{"compound": "monoclinic Cs₃Al₂Bi₃", "space_group": "P2₁/m", "method": "r2SCAN+rVV10", "electron DOS mass mde [m_0]": 0.75, "conduction-band effective DOS at 300 K [cm⁻³]": 1.6e+19, "energy difference between the first and second conduction bands [eV]": 0.36, "hole effective mass mp* [m_0]": 1.3, "hole DOS effective mass [m_0]": 2.8, "effective DOS Nv (T = 300 K) [cm⁻³]": 1.2e+20}
{"compound": "monoclinic C₆H₄BO₂Br", "space_group": "C2/c", "method": "r2SCAN+rVV10", "electron DOS mass mde [m_0]": 3.1, "conduction-band effective DOS at 300 K [cm⁻³]": 1.4e+20, "energy difference between the first and second conduction bands [eV]": 0.03, "hole effective mass mp* [m_0]": 3.1, "hole DOS effective mass [m_0]": 5.7, "effective DOS Nv (T = 300 K) [cm⁻³]": 3.4e+20}
{"compound": "trigonal CeP₂O₆F₂", "space_group": "P3̄m1", "method": "r2SCAN+rVV10", "electron DOS mass mde [m_0]": 48, "conduction-band effective DOS at 300 K [cm⁻³]": 8.3e+21, "energy difference between the first and second conduction bands [eV]": 0.07, "hole effective mass mp* [m_0]": 2.5, "hole DOS effective mass [m_0]": 2.7, "effective DOS Nv (T = 300 K) [cm⁻³]": 1.1e+20}
{"compound": "triclinic As₂P", "space_group": "P1", "method": "r2SCAN", "electron DOS mass mde [m_0]": 0.78, "conduction-band effective DOS at 300 K [cm⁻³]": 1.7e+19, "energy difference between the first and second conduction bands [eV]": 0.23, "hole effective mass mp* [m_0]": 0.60, "hole DOS effective mass [m_0]": 0.63, "effective DOS Nv (T = 300 K) [cm⁻³]": 1.3e+19}
{"compound": "alpha-LiSiON", "method": "r2SCAN", "electron DOS mass mde [m_0]": 0.51, "conduction-band effective DOS at 300 K [cm⁻³]": 9.1e+18, "energy difference between the first and second conduction bands [eV]": 1.03, "hole effective mass mp* [m_0]": 2.8, "hole DOS effective mass [m_0]": 4.6, "effective DOS Nv (T = 300 K) [cm⁻³]": 2.5e+20}
{"compound": "orthorhombic C₅H₃Br₂N", "space_group": "Pnma", "method": "r2SCAN+rVV10", "electron DOS mass mde [m_0]": 6.0, "conduction-band effective DOS at 300 K [cm⁻³]": 3.6e+20, "energy difference between the first and second conduction bands [eV]": 0.00, "hole effective mass mp* [m_0]": 1.9, "hole DOS effective mass [m_0]": 3.8, "effective DOS Nv (T = 300 K) [cm⁻³]": 1.8e+20}
{"compound": "orthorhombic Li₄Sr₃P₄", "space_group": "Immm", "method": "r2SCAN", "electron DOS mass mde [m_0]": 1.4, "conduction-band effective DOS at 300 K [cm⁻³]": 4.1e+19, "energy difference between the first and second conduction bands [eV]": 1.10, "hole effective mass mp* [m_0]": 0.44, "hole DOS effective mass [m_0]": 0.60, "effective DOS Nv (T = 300 K) [cm⁻³]": 1.2e+19}
{"compound": "monoclinic K₃LiPu₂O₆", "space_group": "C2/m", "method": "r2SCAN", "electron DOS mass mde [m_0]": 16, "conduction-band effective DOS at 300 K [cm⁻³]": 1.5e+21, "energy difference from the first conduction band to the next with the same spin [eV]": 0.06, "hole effective mass mp* [m_0]": 38, "hole DOS effective mass [m_0]": 33, "effective DOS Nv (T = 300 K) [cm⁻³]": 4.7e+21}
{"compound": "monoclinic Rb₂MnSeS₂", "space_group": "C2/m", "method": "r2SCAN+rVV10", "electron DOS mass mde [m_0]": 8.1, "conduction-band effective DOS at 300 K [cm⁻³]": 5.8e+20, "energy difference from the first conduction band to the next with the same spin [eV]": 0.00, "hole effective mass mp* [m_0]": 11, "hole DOS effective mass [m_0]": 11, "effective DOS Nv (T = 300 K) [cm⁻³]": 9e+20}
{"compound": "CsIF6", "space_group": "R-3", "method": "r2SCAN", "electron DOS mass mde [m_0]": 6.9, "conduction-band effective DOS at 300 K [cm⁻³]": 4.6e+20, "energy difference between the first and second conduction bands [eV]": 0.11, "hole effective mass mp* [m_0]": 17, "hole DOS effective mass [m_0]": 26, "effective DOS Nv (T = 300 K) [cm⁻³]": 3.4e+21}
{"compound": "orthorhombic PrHoS₃", "space_group": "Cmcm", "method": "r2SCAN", "electron DOS mass mde [m_0]": 0.56, "conduction-band effective DOS at 300 K [cm⁻³]": 1.1e+19, "energy difference between the first and second conduction bands [eV]": 0.81, "hole effective mass mp* [m_0]": 0.74, "hole DOS effective mass [m_0]": 0.85, "effective DOS Nv (T = 300 K) [cm⁻³]": 2e+19}
{"compound": "monoclinic MgNpS₃", "space_group": "P2₁/m", "method": "r2SCAN", "electron DOS mass mde [m_0]": 11, "conduction-band effective DOS at 300 K [cm⁻³]": 8.7e+20, "energy difference from the first conduction band to the next with the same spin [eV]": 0.04, "hole effective mass mp* [m_0]": 0.40, "hole DOS effective mass [m_0]": 0.46, "effective DOS Nv (T = 300 K) [cm⁻³]": 7.8e+18}
{"compound": "triclinic C₁₃H₉BrN₂", "space_group": "P1̄", "method": "r2SCAN+rVV10", "electron DOS mass mde [m_0]": 1.6, "conduction-band effective DOS at 300 K [cm⁻³]": 5.2e+19, "energy difference between the first and second conduction bands [eV]": 0.00, "hole effective mass mp* [m_0]": 1.6, "hole DOS effective mass [m_0]": 2.5, "effective DOS Nv (T = 300 K) [cm⁻³]": 9.8e+19}
{"compound": "triclinic C₆H₂₄Cl₆N₃Sb", "space_group": "P1̄", "method": "r2SCAN+rVV10", "electron DOS mass mde [m_0]": 9.6, "conduction-band effective DOS at 300 K [cm⁻³]": 7.5e+20, "energy difference between the first and second conduction bands [eV]": 0.19, "hole effective mass mp* [m_0]": 24, "hole DOS effective mass [m_0]": 11, "effective DOS Nv (T = 300 K) [cm⁻³]": 8.9e+20}
{"compound": "monoclinic Rb₂CeI₄Cl₂", "space_group": "C2/m", "method": "r2SCAN+rVV10", "electron DOS mass mde [m_0]": 36, "conduction-band effective DOS at 300 K [cm⁻³]": 5.3e+21, "energy difference between the first and second conduction bands [eV]": 0.13, "hole effective mass mp* [m_0]": 1.9, "hole DOS effective mass [m_0]": 4.6, "effective DOS Nv (T = 300 K) [cm⁻³]": 2.5e+20}
{"compound": "Cs2WBr4F2", "space_group": "I4/mmm", "method": "r2SCAN+U+rVV10", "electron DOS mass mde [m_0]": 15, "conduction-band effective DOS at 300 K [cm⁻³]": 1.4e+21, "energy difference between the first and second conduction bands [eV]": 0.00, "hole effective mass mp* [m_0]": 2.4, "hole DOS effective mass [m_0]": 5.4, "effective DOS Nv (T = 300 K) [cm⁻³]": 3.1e+20}
{"compound": "Cs2Bi2Ga2O7", "space_group": "P-3m1", "method": "r2SCAN", "electron DOS mass mde [m_0]": 1.4, "conduction-band effective DOS at 300 K [cm⁻³]": 4.2e+19, "energy difference between the first and second conduction bands [eV]": 0.88, "hole effective mass mp* [m_0]": 35, "hole DOS effective mass [m_0]": 36, "effective DOS Nv (T = 300 K) [cm⁻³]": 5.3e+21}
{"compound": "rhombohedral silver bismuth selenide", "space_group": "R3̄m", "method": "r2SCAN+rVV10", "electron DOS mass mde [m_0]": 1.2, "conduction-band effective DOS at 300 K [cm⁻³]": 3.3e+19, "energy difference between the first and second conduction bands [eV]": 1.11, "hole effective mass mp* [m_0]": 1.1, "hole DOS effective mass [m_0]": 7.9, "effective DOS Nv (T = 300 K) [cm⁻³]": 5.6e+20}
{"compound": "CuZn2AsO6", "space_group": "C2/c", "method": "r2SCAN", "electron DOS mass mde [m_0]": 6.0, "conduction-band effective DOS at 300 K [cm⁻³]": 3.7e+20, "energy difference between the first and second conduction bands [eV]": 0.09, "hole effective mass mp* [m_0]": 10, "hole DOS effective mass [m_0]": 14, "effective DOS Nv (T = 300 K) [cm⁻³]": 1.3e+21}
{"compound": "orthorhombic RbCeAgS₃", "space_group": "Cmcm", "method": "r2SCAN+rVV10", "electron DOS mass mde [m_0]": 34, "conduction-band effective DOS at 300 K [cm⁻³]": 4.9e+21, "energy difference between the first and second conduction bands [eV]": 0.00, "hole effective mass mp* [m_0]": 1.9, "hole DOS effective mass [m_0]": 3.1, "effective DOS Nv (T = 300 K) [cm⁻³]": 1.4e+20}
{"compound": "monoclinic FeAuO₃", "space_group": "C2/m", "method": "r2SCAN+U", "electron DOS mass mde [m_0]": 2.1, "conduction-band effective DOS at 300 K [cm⁻³]": 7.6e+19, "energy difference from the first conduction band to the next with the same spin [eV]": 0.52, "hole effective mass mp* [m_0]": 2.1, "hole DOS effective mass [m_0]": 6.4, "effective DOS Nv (T = 300 K) [cm⁻³]": 4.1e+20}
{"compound": "monoclinic K₃Ac₂BiS₆", "space_group": "C2/m", "method": "r2SCAN+rVV10", "electron DOS mass mde [m_0]": 1.9, "conduction-band effective DOS at 300 K [cm⁻³]": 6.4e+19, "energy difference between the first and second conduction bands [eV]": 0.17, "hole effective mass mp* [m_0]": 4.2, "hole DOS effective mass [m_0]": 11, "effective DOS Nv (T = 300 K) [cm⁻³]": 9.6e+20}
{"compound": "orthorhombic RbLaUS₄", "space_group": "Imma", "method": "r2SCAN+rVV10", "electron DOS mass mde [m_0]": 4.8, "conduction-band effective DOS at 300 K [cm⁻³]": 2.7e+20, "energy difference from the first conduction band to the next with the same spin [eV]": 0.00, "hole effective mass mp* [m_0]": 4.0, "hole DOS effective mass [m_0]": 5.3, "effective DOS Nv (T = 300 K) [cm⁻³]": 3.1e+20}
{"compound": "rhombohedral SrCaS₂", "space_group": "R3̄m", "method": "r2SCAN+rVV10", "electron DOS mass mde [m_0]": 1.0, "conduction-band effective DOS at 300 K [cm⁻³]": 2.7e+19, "energy difference between the first and second conduction bands [eV]": 2.77, "hole effective mass mp* [m_0]": 0.91, "hole DOS effective mass [m_0]": 1.4, "effective DOS Nv (T = 300 K) [cm⁻³]": 4.1e+19}